DFT results

Task: estimate the GGA-PBEsol result for Li₂MgSiS₂Te₂ (C2, no. 5).
Answer: unit cell volume (16 atoms) 387.8 Å³ and volume per atom 24.24 Å³

Task: estimate the LDA result for Sr₂AgSb (R3̄m, no. 166).
Answer: unit cell volume (hexagonal axes, Z = 3) 344.9 Å³